Computed values

When In3AgSc12 (P4/mmm, No. 123) is calculated with r²SCAN, the N(E_F) is 0.80 per eV per atom.

When LaCa2SrSe4 (P2/m, No. 10) is calculated with r2SCAN+rVV10, the N(E_F) is 0.27 per eV per atom.